SrAlIn3 in I4/mmm, random alloy
functional: r²SCAN
heat of mixing: 14.3 meV/atom
alloy interaction parameter: 0.095 eV per shared site
crystallographic density Dx: 5.59 g/cm^3
(V − V_Vegard)/V_Vegard: -0.2 %

PuI3 in Cmcm
functional: r2SCAN+rVV10
electron effective mass along [100]: 5.1 m_e
me* along c: 8.9 m_e

orthorhombic GeSiCSn in I2₁2₁2₁, no. 24, +1% uniaxial strain along [010]
functional: PBEsol
average electron effective mass: 0.32 m_e

rhombohedral MgB in R-3m, no. 166, (10-10) surface plane
functional: r²SCAN
surface energy per unit area: 1.54 J m-2